DFT results

Q: What does r2SCAN give for CdAl2S4 [Pc]?
A: The unit-cell volume is 318.9 Å³ and the number of atoms in the cell is 14.

Q: What does HSE06 give for KF [Pm-3m]?
A: The unit-cell volume is 33.50 Å³, the number of atoms in the cell is 2 and the volume per atom is 16.75 Å³.

Task: estimate the PET-OMAD-S (machine-learned potential) result for tetragonal TaTe4 [P4/mcc].
Answer: unit-cell volume 288.4 Å³, number of formula units Z 2 and volume per atom 28.84 Å³

Task: estimate the r2SCAN result for triclinic ZrHf2Sc8 [P-1].
Answer: unit-cell volume (11 atoms) 265.2 Å³

Task: estimate the PBEsol result for CSi4 [C2/m].
Answer: unit-cell volume 310.8 Å³, number of atoms in the cell 20 and volume per atom 15.54 Å³

Task: estimate the PET-OMat-S (machine-learned potential) result for SnGeSi4 [P3m1].
Answer: unit-cell volume 139.6 Å³ and number of atoms in the cell 6

Task: estimate the HSEsol result for rhombohedral SrBaS2 [R-3m].
Answer: unit-cell volume (hexagonal axes) 350.6 Å³ and number of atoms in the cell 12

Q: What does PET-OMat-S (machine-learned potential) give for LaIn2BiTe4 [P2/m]?
A: The unit-cell volume is 292.1 Å³, the number of formula units Z is 1 and the volume per atom is 36.52 Å³.